formula, symmetry, method, remark, bulk over shear modulus, longitudinal sound speed [km/s], transverse sound speed [km/s], mean sound speed [km/s], Debye temperature [K], minimum lattice thermal conductivity [W/(m K)]
C18H26Lu2N2O20, "P-1, No. 2", r2SCAN+rVV10, -, 2.07, 3.50, 1.90, 2.12, 297, 0.90
La14ScMg, P4/mmm, DFT-r2SCAN, -, 1.68, 2.77, 1.59, 1.77, 161, 0.31
quadruple perovskite PrCu3Mn4O12, "Im-3, No. 204", r2SCAN+U, "metallic, and in good metals electrons carry most of the heat", 1.99, 7.51, 4.12, 4.59, 640, 1.9
LaPdAlN (lanthanum palladium aluminum nitride), "P4/nmm, No. 129", DFT-r2SCAN, "metallic, and in good metals electrons carry most of the heat", 2.34, 5.31, 2.77, 3.10, 355, 0.90
In2Sb (indium antimonide), "P-3m1, No. 164", r2SCAN+rVV10, "metallic, and in good metals electrons carry most of the heat", 2.49, 3.07, 1.57, 1.76, 172, 0.37
Sr2Au4GaSi3 (strontium gold gallium silicide), "P-4m2, No. 115", DFT-r2SCAN, "metallic, and in good metals electrons carry most of the heat", 2.33, 3.95, 2.06, 2.31, 252, 0.61
Zr2NbGe2, P4/mbm, DFT-r2SCAN, "metallic, and in good metals electrons carry most of the heat", 1.55, 6.09, 3.59, 3.97, 447, 1.1
Mn-Co compound Mn5Co3, "Cmmm, No. 65", DFT-r2SCAN, "metallic, and in good metals electrons carry most of the heat", 1.46, 6.02, 3.60, 3.99, 515, 1.4
Ba2ZrIrO6 (barium zirconium iridium oxide), "Fm-3m, No. 225", DFT-r2SCAN, "metallic, and in good metals electrons carry most of the heat", 2.03, 6.14, 3.35, 3.73, 463, 1.2
Rh-Bi compound Rh7Bi, "Fm-3m, No. 225", DFT-r2SCAN, "metallic, and in good metals electrons carry most of the heat", 2.10, 5.46, 2.95, 3.29, 399, 1.0
Sr2AgAu3Al4, P-4m2, DFT-r2SCAN, "metallic, and in good metals electrons carry most of the heat", 2.62, 3.95, 1.99, 2.23, 239, 0.57
Y4RuIr3, P4/mmm, DFT-r2SCAN, "metallic, and in good metals electrons carry most of the heat", 2.80, 4.29, 2.11, 2.37, 261, 0.65
ErCu3O2(SeO3)2Cl, Pmmn, DFT-r2SCAN, -, 2.71, 5.14, 2.56, 2.87, 357, 1.0
Pt-Ag compound PtAg4, "C2/m, No. 12", DFT-r2SCAN, "metallic, and in good metals electrons carry most of the heat", 3.51, 3.75, 1.70, 1.92, 223, 0.61
Ca3AlP3 (calcium aluminum phosphide), "P21/c, No. 14", DFT-r2SCAN, -, 1.69, 6.32, 3.63, 4.04, 420, 0.93
Ca-Pt-Sn compound Ca2PtSn3, "Cm, No. 8", DFT-r2SCAN, "metallic, and in good metals electrons carry most of the heat", 2.50, 3.66, 1.87, 2.10, 213, 0.48